At the PBEsol level, intermetallic FeCo₂Sn₄ in #139 shows a unit cell volume of 236.3 Å³ and a number of formula units Z of 2.
At the r²SCAN+rVV10 level, NaH₂PO₄ in #43 shows a unit cell volume of 613.8 Å³ and a number of formula units Z of 8.
According to r²SCANh, Ba₂Cu₂O₃ (barium copper oxide) in #12 has a unit cell volume (Z = 2) of 295.0 Å³ and a volume per atom of 21.07 Å³.
According to rev-vdW-DF2, intermetallic TiTaAgCu₂ in #107 has a unit cell volume (10 atoms) of 151.2 Å³.